RhCo4 (R-3m)
functional: r2SCAN
formation energy: 0.03 eV per atom